Simulation summary

formula  symmetry  case  lab value  method  remark  result
monoclinic LuBiO3  C2/c  -  -  r2SCAN  -  electron polaron coupling constant α 2.57; polaronic binding energy of a conduction electron 119 meV; polaronic electron mass 1.1 m₀; effective longitudinal optical phonon frequency 44 meV
orthorhombic HfPd4Zn3  Pmma  -  -  r2SCAN  -  unscreened free-electron (Drude) plasma energy 3.96 eV; lowest of the three principal unscreened plasma energies 2.68 eV; lowest volume plasmon energy E_p 12.43 eV; plasmonic quality factor −ε_1/ε_2 at 633 nm 0.24; solar-weighted absorptance of an optically thick sample 41 %; T_lum (film thickness 10 nm) 33 %
HfZrSn2Te8  I-4m2  -  -  HSE06  -  formation energy from the elements -0.39 eV per atom
NaBeSb  P63/mmc  -  -  r2SCAN  -  K_0 37 GPa
monoclinic Lu2ZnO4  C2/m  -  -  r2SCAN  -  mean atomic volume 13.3 Å³ per atom
zinc-blende MgSe  -  Se self-interstitial  -  DD-RSH-CAM  -  (2+/+) defect level above the top of the valence band 0.96 eV; (2+/+) defect level below the bottom of the conduction band 3.66 eV; (+/0) defect level above the top of the valence band 1.10 eV; (+/0) defect level below the bottom of the conduction band 3.53 eV; (0/2−) defect level above the top of the valence band 4.09 eV; (0/2−) defect level below the bottom of the conduction band 0.53 eV
half-Heusler YPdSb  F-43m  Se substitutional on Sb  -  r²SCAN with HSE06 band edges  -  (+/0) defect level above the top of the valence band 0.41 eV; (+/0) defect level below the bottom of the conduction band 0.03 eV
tetragonal MgHgZn2S4  I-42m  S vacancy, in the growth that favours it most  -  r²SCAN with HSE06 band edges  -  ΔH_f (E_F = E_VBM + E_g/2) 1.92 eV
tetragonal NaFeI4  I-4  -  -  r²SCAN+U+rVV10  -  formation energy from the elements -0.60 eV per atom
orthorhombic Mg5In6Ga  Immm  -  -  r2SCAN  -  electron occupation of the 5s subshell per indium atom 1.4; occupied In 5s band center relative to the Fermi level -5.32 eV; electron occupation of the 5p subshell per indium atom 2.6; occupied In 5p band center relative to the Fermi level -3.16 eV; electron occupation of the 4s subshell per gallium atom 1.5; occupied Ga 4s band center relative to the Fermi level -5.15 eV
rhombohedral CaZrO3  R-3c  -  CaZrO3 (perovskite type, Pnma): density 4.621 g/cm³ (X-ray cell volume)  r2SCAN  -  calculated density 4.53 g/cm³
monoclinic Ru2Rh3Pt4  C2/m  -  -  r2SCAN  -  CIELAB lightness 91; a* value -1; b* 2; chroma C* 2
Zn(N3)2  P21/c  -  -  r²SCAN+rVV10 and r²SCAN  -  position of the strongest Raman peak 146 cm⁻¹; strongest Raman peak area as % of total spectral area 13; absolute Raman scattering efficiency of the strongest line 180 ×10⁻⁹ per cm per sr; combined scattering efficiency of all Raman-active modes 1400 ×10⁻⁹ per cm per sr; average electronic dielectric constant 3.03
orthorhombic Ti5Nb5Si6  Amm2  -  -  r2SCAN  -  Ti 3d projected DOS at the Fermi level (states/eV per Ti atom) 0.98; Nb 4d projected DOS at the Fermi level (states/eV per Nb atom) 1.00; Si 3p projected DOS at the Fermi level (states/eV per Si atom) 0.091
rhombohedral Na3Ag3SbAs  R3m  -  -  SCAN  -  mean atomic volume 24.2 Å³ per atom
orthorhombic Pt2TiIn  Pmmn  -  -  r2SCAN  -  plasma energy ħω_p 3.57 eV; root mean square (RMS) electron velocity on the Fermi surface 3.43 ×10⁵ m/s; figure of merit ρ_0λ 14.5 ×10⁻¹⁶ Ω m²; minimum plasma frequency 3.02 eV; Drude plasma energy (maximum over directions) 4.09 eV; ρ × λ (best axis) 11.9 ×10⁻¹⁶ Ω m²
TaNb12Pd3  Pmmm  -  -  r2SCAN  -  mean Bader basin volume V_Bader of Ta 20.0 Å^3; mean Bader basin volume V_Bader of Nb 16.6 Å^3; mean Bader basin volume V_Bader of Pd 21.0 Å^3
monoclinic NbW4Mo  C2/m  -  -  PBEsol  -  density of states within about 0.4 eV of the Fermi energy 0.450 states/eV per atom
orthorhombic CuRhO3  Cmmm  -  -  r²SCAN+U  -  unscreened free-electron (Drude) plasma energy 1.72 eV; lowest of the three principal unscreened plasma energies 1.26 eV; lowest volume plasmon energy E_p 10.63 eV; solar-weighted absorptance of an optically thick sample 66 %; T_lum (film thickness 10 nm) 54 %; hyperbolic window width 0.00 eV
orthorhombic Zr2NiIr  Pmn21  -  -  r2SCAN  -  electric field gradient V_zz at Ni 2.63 ×10²¹ V/m²; electric field gradient asymmetry η at the nickel nucleus 0.82; magnitude of the Ni quadrupole coupling constant 10.3 MHz; max. NQR freq. (Ni) 5.70 MHz
Ba2YAlSe5  P-1  -  -  r²SCAN+rVV10  -  electron effective mass m* 0.55 m₀
tetragonal Ti3Pt3Ge2Si  I-4m2  -  -  r2SCAN  doubtful  low-frequency dielectric constant 22.2
tavorite-type LiNi(SO4)F  -  -  -  r²SCAN+U and HSE06  -  wavenumber of the most intense infrared band 1144 cm⁻¹; IR intensity of the most intense mode 964 km/mol; IR intensity summed over all modes 4279 km/mol; maximum polar-mode LO frequency ω_LO 1245 cm⁻¹
tetragonal Y2Ru3IrGe4  P-4m2  -  -  r2SCAN  -  average Bader charge of Y 1.80 e; average Bader charge of Ru -0.65 e; average Bader charge of Ir -1.13 e; average Bader charge of Ge -0.13 e